r2SCAN gives Ca1 Ge2 Ir3 (space group P6/mmm, No. 191) a free-carrier plasma frequency of 5.93 eV, a root-mean-square Fermi velocity of 7.75 ×10⁵ m/s, a λ × ρ0 of 11.9 ×10⁻¹⁶ Ω m², a minimum plasma frequency of 3.19 eV, a maximum plasma frequency of 9.23 eV and a best-axis ρλ of 5.32 ×10⁻¹⁶ Ω m². r2SCAN predicts that the (201) surface of B20 MnSi (space group P213) has a γ_surf of 1.88 J m⁻². r2SCAN predicts that Rh2 Ti2 Y1 (space group I4/mmm, No. 139) has a lattice parameter a of 4.230 Å, a c-axis lattice parameter of 10.61 Å, a D_calc of 6.829 g/cm^3, a mean NN distance of 2.662 Å and a smallest interatomic separation of 2.512 Å. PBEsol gives a tetragonal magnesium fluoride(101) slab (12.8 Å slab) a γ_surf of 0.78 J m⁻². r2SCAN gives a C15 ZrZn₂(110) slab (space group Fd-3m, No. 227) (top layer half a plane of Zn, then ZrZn) a γ_surf of 1.74 J m⁻². r2SCAN+rVV10 gives ZnSn2As2 (space group I41/amd) an E_f of -0.14 eV/atom. r2SCAN predicts that Co1 Ni3 Ru4 (space group Imm2, No. 44) (pressure: 10 GPa) has a calculated energy gap of 0.00 eV. r2SCAN gives MnNiAs6 (space group C2/m) an average QTAIM charge of Mn of 0.75 e, an average QTAIM charge of Ni of 0.12 e and an average QTAIM charge of As of -0.15 e. r2SCAN gives In2 Mg1 Rh4 Y1 (space group P4/mmm, No. 123) a N(EF) of 0.23 per eV per atom. r2SCAN with HSE06 band edges predicts that Cuᵢ in β-tungsten trioxide (space group Pbcn, No. 60) (remark: further charges may be stable) has an E(2+/3+) - E_VBM of 0.76 eV, an E_CBM - E(2+/3+) of 2.12 eV, an E(1+/2+) - E_VBM of 2.32 eV, an E(0/1+) - E_VBM of 2.88 eV and an E_CBM - E(0/1+) of 0.00 eV. r2SCAN predicts that C6 Nb5 Zr1 (space group C2/m, No. 12) has a stiffness matrix element C44 of 231 GPa, a stiffness matrix element C55 of 232 GPa, a stiffness matrix element C66 of 203 GPa, a stiffness matrix element C15 of -38.6 GPa, a stiffness matrix element C25 of 36.4 GPa and a stiffness matrix element C35 of 1.9 GPa. r2SCAN+rVV10 predicts that C₈H₁₇NO₂ (space group P2₁, No. 4) has a per-atom electron population of the occupied N(2p) states of 3.6 and a centre of gravity of the occupied N 2p states with respect to the top of the valence band of -6.77 eV.